DFT results

Al<sub>2</sub>VTe<sub>4</sub> (space group #164) was studied in r²SCAN+rVV10, where its volume of the conventional unit cell equals 209.6 Å³ and its number of formula units Z equals 1.
PtNi<sub>3</sub>Ge<sub>2</sub> (space group #99) was studied in mBEEF, where its volume of the conventional unit cell equals 75.63 Å³ and its number of formula units Z equals 1.
Within SevenNet-l3i5 (machine-learned potential), CaAg2Ge2 (space group I4/mmm) is found to have a conventional cell volume of 209.9 Å³ and a number of atoms in the cell of 10.
Within r²SCAN-L, NbPtNi<sub>4</sub> (space group #216) is found to have a conventional cell volume of 296.4 Å³ and a number of atoms in the cell of 24.